With PBEsol, we obtain for hexagonal Hf3TaMo4C8 in P6_3/mmc (compare: mixture) a GGA-PBEsol bandgap Eg of 0.00 eV.